r²SCAN+rVV10 run on Rb5Au2OCl in Immm finished: energy above the convex hull = 84 meV per atom, cohesive energy E_c = 2.69 eV atom⁻¹, ρ_calc = 4.53 g cm⁻³, formation energy with SOC = -0.888 eV atom⁻¹
r²SCAN+U run on Sr3Ni2O6 (strontium nickel oxide) in R-3c, #167 finished: energy above the convex hull = 0.0 meV per atom, ρ_calc = 5.65 g cm⁻³
DFT-r2SCAN run on MgGa2S4 (magnesium thiogallate) in C2/c, #15 finished: energy above the convex hull = 0.0 meV per atom, cohesive energy E_c = 3.83 eV atom⁻¹, ρ_calc = 3.29 g cm⁻³
DFT-r2SCAN run on Ca2RuH6 (calcium ruthenium hydride) in Fm-3m, #225 finished: energy above the convex hull = 0.0 meV per atom, cohesive energy E_c = 3.43 eV atom⁻¹, ρ_calc = 3.35 g cm⁻³; vs measured: density = 3.32 g/cm³ (fluorite-type metal lattice)
DFT-r2SCAN run on Na2LaYO4 (sodium lanthanum yttrium oxide) in P2/m, #10 finished: energy above the convex hull = 50 meV per atom, cohesive energy E_c = 5.62 eV atom⁻¹, ρ_calc = 4.69 g cm⁻³
r²SCAN+rVV10 run on KTl2LaCl6 (potassium thallium lanthanum chloride) in P21/c, #14 finished: energy above the convex hull = 59 meV per atom, cohesive energy E_c = 3.83 eV atom⁻¹, ρ_calc = 4.17 g cm⁻³, formation energy with SOC = -2.020 eV atom⁻¹
DFT-r2SCAN run on SrRhIrP2 (strontium rhodium iridium phosphide) in P3221, #154 finished: energy above the convex hull = 0.0 meV per atom, cohesive energy E_c = 5.31 eV atom⁻¹, ρ_calc = 7.99 g cm⁻³, formation energy with SOC = -1.075 eV atom⁻¹
r²SCAN+rVV10 run on ZnSr2AsP in P21/m, #11 finished: energy above the convex hull = 64 meV per atom, cohesive energy E_c = 3.51 eV atom⁻¹, ρ_calc = 4.20 g cm⁻³
r²SCAN+rVV10 run on MnRb2SiTe4 in I-42m, #121 finished: energy above the convex hull = 2 meV per atom, cohesive energy E_c = 3.25 eV atom⁻¹, ρ_calc = 4.69 g cm⁻³, formation energy with SOC = -0.753 eV atom⁻¹
r²SCAN+rVV10 run on C32H16I2N8Sn in P-1, #2 finished: energy above the convex hull = 216 meV per atom, cohesive energy E_c = 5.53 eV atom⁻¹, ρ_calc = 2.15 g cm⁻³, formation energy with SOC = 0.042 eV atom⁻¹
r²SCAN+U run on FeBPO6H2 in P3221, #154 finished: energy above the convex hull = 0.0 meV per atom, ρ_calc = 3.11 g cm⁻³
DFT-r2SCAN run on Gd3CmZr4O14 in R-3m, #166 finished: energy above the convex hull = 14 meV per atom, cohesive energy E_c = 7.29 eV atom⁻¹, ρ_calc = 7.30 g cm⁻³, total magnetic moment = 14 μB per formula unit, formation energy with SOC = -3.720 eV atom⁻¹
r²SCAN+rVV10 run on KAgNpTe3 (potassium silver neptunium telluride) in Cmcm, #63 finished: energy above the convex hull = 9 meV per atom, cohesive energy E_c = 3.74 eV atom⁻¹, ρ_calc = 6.55 g cm⁻³, formation energy with SOC = -0.978 eV atom⁻¹
r²SCAN+rVV10 run on Tl2MnTi2Se6 (thallium manganese titanium selenide) in C2/m, #12 finished: energy above the convex hull = 22 meV per atom, cohesive energy E_c = 4.10 eV atom⁻¹, ρ_calc = 6.22 g cm⁻³, formation energy with SOC = -0.964 eV atom⁻¹
r²SCAN+rVV10 run on Rb2CsSbBr6 in P21/c, #14 finished: energy above the convex hull = 45 meV per atom, cohesive energy E_c = 2.90 eV atom⁻¹, ρ_calc = 3.83 g cm⁻³, formation energy with SOC = -1.477 eV atom⁻¹
DFT-r2SCAN run on NaSbO2 (sodium antimonite) in C2/c, #15 finished: energy above the convex hull = 13 meV per atom, cohesive energy E_c = 3.94 eV atom⁻¹, ρ_calc = 4.75 g cm⁻³, formation energy with SOC = -1.608 eV atom⁻¹
r²SCAN+rVV10 run on Sr(OH)I·4H2O in P-1 finished: energy above the convex hull = 0.0 meV per atom, cohesive energy E_c = 3.76 eV atom⁻¹, ρ_calc = 2.88 g cm⁻³, formation energy with SOC = -1.340 eV atom⁻¹
r²SCAN+rVV10 run on Rb2CaEuP2 in P-4m2 finished: energy above the convex hull = 34 meV per atom, cohesive energy E_c = 3.16 eV atom⁻¹, ρ_calc = 3.50 g cm⁻³
r²SCAN+rVV10 run on Ga2SbP in P-4m2, #115 finished: energy above the convex hull = 77 meV per atom, cohesive energy E_c = 3.39 eV atom⁻¹, ρ_calc = 5.05 g cm⁻³, formation energy with SOC = -0.284 eV atom⁻¹
r²SCAN+rVV10 run on C2H6P2S6 in P21/c, #14 finished: energy above the convex hull = 13 meV per atom, cohesive energy E_c = 3.64 eV atom⁻¹, ρ_calc = 1.88 g cm⁻³
DFT-r2SCAN run on Mg2Te2O7 in Cm finished: energy above the convex hull = 59 meV per atom, cohesive energy E_c = 4.32 eV atom⁻¹, ρ_calc = 4.76 g cm⁻³, formation energy with SOC = -1.777 eV atom⁻¹
DFT-r2SCAN run on CeZr2N4 (cerium zirconium nitride) in R-3m, #166 finished: energy above the convex hull = 41 meV per atom, cohesive energy E_c = 6.65 eV atom⁻¹, ρ_calc = 6.79 g cm⁻³
r²SCAN+rVV10 run on Rb4AsCl in I41/amd, #141 finished: energy above the convex hull = 39 meV per atom, cohesive energy E_c = 2.28 eV atom⁻¹, ρ_calc = 2.92 g cm⁻³
r²SCAN+rVV10 run on C6H24Br2N4O2 in P21/c, #14 finished: energy above the convex hull = 80 meV per atom, cohesive energy E_c = 3.83 eV atom⁻¹, ρ_calc = 1.74 g cm⁻³
DFT-r2SCAN run on LiSr3NbO6 (lithium strontium niobium oxide) in R-3c, #167 finished: energy above the convex hull = 0.0 meV per atom, cohesive energy E_c = 5.78 eV atom⁻¹, ρ_calc = 4.92 g cm⁻³
r²SCAN+rVV10 run on Rb2S5 in P212121 finished: energy above the convex hull = 0.0 meV per atom, cohesive energy E_c = 3.18 eV atom⁻¹, ρ_calc = 2.83 g cm⁻³; vs measured: density = 2.618 g/cm³ (rhombic, 288 K)
DFT-r2SCAN run on Sr2IrNbO6 in Fm-3m finished: energy above the convex hull = 13 meV per atom, cohesive energy E_c = 6.03 eV atom⁻¹, ρ_calc = 7.28 g cm⁻³, formation energy with SOC = -2.615 eV atom⁻¹
r²SCAN+rVV10 run on HgHfCl6 in R-3 finished: energy above the convex hull = 25 meV per atom, cohesive energy E_c = 3.56 eV atom⁻¹, ρ_calc = 4.96 g cm⁻³, formation energy with SOC = -1.640 eV atom⁻¹
DFT-r2SCAN run on BeTe (beryllium telluride) in P42/mnm, #136 finished: energy above the convex hull = 70 meV per atom, cohesive energy E_c = 3.43 eV atom⁻¹, ρ_calc = 4.77 g cm⁻³, formation energy with SOC = -0.384 eV atom⁻¹; vs measured: BeTe (F-43m): cohesive energy = 661 kJ/mol (heats of formation); BeTe (zincblende, F-43m): density = 5.09 g/cm³ (calculated density)
r²SCAN+rVV10 run on C11H12O5 in Cc, #9 finished: energy above the convex hull = 268 meV per atom, cohesive energy E_c = 4.86 eV atom⁻¹, ρ_calc = 1.52 g cm⁻³
DFT-r2SCAN run on Rb2AuF6 in C2/m finished: energy above the convex hull = 0.0 meV per atom, cohesive energy E_c = 3.20 eV atom⁻¹, ρ_calc = 5.32 g cm⁻³, formation energy with SOC = -2.090 eV atom⁻¹
DFT-r2SCAN run on Tb3CoGaS7 (terbium cobalt gallium sulfide) in P63, #173 (remark: 4f levels left out) finished: energy above the convex hull = 24 meV per atom, ρ_calc = 5.59 g cm⁻³, total magnetic moment μ_tot excluding 4f electrons = 0.00 μB per formula unit